{"formula": "tetragonal Sr₂CuZn₃Sn₄", "sg": "P-4m2", "xc": "DFT (r2SCAN)", "formation energy from the elements [eV/atom]": -0.38}